Crystal  Symmetry  Functional  Remark  Total spin moment [μB/formula unit]
tetragonal Cs$_{4}$(OH)I$_{3}$  P4mm  r²SCAN  -  0.00
trigonal Rb$_{2}$LiCrI$_{6}$  P$\bar{3}$m1  r2SCAN+SOC  other calculations of this phase find no net moment  3.01
orthorhombic CrNi$_{2}$Ru  Pmmn  r²SCAN  -  0.00
corundum-type Tm$_{2}$S$_{3}$  -  r²SCAN  4f moments left out  0.00
monoclinic Cs$_{2}$TlErBr$_{6}$  P2$_{1}$/c  r2SCAN+rVV10  4f moments left out  0.00
NiCd2Zn3O6  R3  LDA  another spin order may be lower  2.08
hexagonal LiPrGe  P$\bar{6}$2m  MS0  another spin order may be lower  2.01
hexagonal Sc$_{3}$Ti  P6$_{3}$/mmc  GGA-PBE  -  0.00
orthorhombic BaCuGa$_{2}$  Cmcm  r2SCAN+rVV10  -  0.00
trigonal Cr$_{2}$SeTe  P$\bar{3}$m1  GGA-PBE  another spin order may be lower  7.77
cubic BaSrUNiO$_{6}$  F$\bar{4}$3m  HISS  another spin order may be lower  2.0
triclinic CsCa$_{4}$Nb$_{5}$WO$_{20}$  P$\bar{1}$  r²SCAN  -  0.00
tetragonal Co$_{2}$Mn  I4/mcm  GGA-PBEsol  another spin order may be lower  2.53
orthorhombic Zr$_{4}$Ga$_{3}$Si$_{4}$  Cmcm  r²SCAN  -  0.00
monoclinic Ca$_{8}$Zn$_{2}$Ga  Cm  r²SCAN  -  0.43
Heusler Co2MnGa  Fm-3m  r²SCAN  -  4.31
orthorhombic Cs$_{2}$MgSn  Cmcm  r²SCAN  -  0.00
tetragonal GeS$_{2}$  P4$_{2}$/nmc  r2SCAN+rVV10  -  0.00
orthorhombic VFe$_{3}$  Fmmm  GGA-PBEsol  doubtful; another spin order may be lower  5.22
trigonal LuAgPo$_{2}$  P3m1  HSE  -  0.00
triclinic K$_{7}$Ca$_{8}$Bi$_{8}$MgCl$_{48}$  P1  HSEsol  the magnetic order is undecided  1.00
monoclinic Zr$_{3}$Sn$_{4}$Sb$_{2}$  C2  r²SCAN  -  0.00
orthorhombic Hf$_{3}$FeZn$_{2}$  Cmmm  r²SCAN  -  0.2
1T-RhTe$_{2}$  -  rev-vdW-DF2  -  0.00
tetragonal Cs$_{2}$MnF$_{4}$  I4/mmm  PBEsol+SOC  other calculations of this phase find no net moment  5.00
monoclinic MnFeAlSb  P2$_{1}$  GGA-PBE  another spin order may be lower  3.29
monoclinic Cu$_{3}$In$_{2}$GaTe$_{6}$  C2  HSE  -  0.00
tetragonal Pd$_{6}$FeCoAg$_{4}$  I4/mmm  r2SCAN+rVV10  not the ground state  6.50
monoclinic Tl$_{2}$MgSnTe$_{4}$  P2/m  r2SCAN+rVV10  -  0.00
Rb2KCrO4  C2/m  r2SCAN+U  the magnetic order is undecided  1.00
GdRh5In4  P4/m  r²SCAN  -  7.07
monoclinic Gd(C$_{2}$O$_{4}$)Cl·3H$_{2}$O  P2$_{1}$/c  r2SCAN+rVV10  -  7.00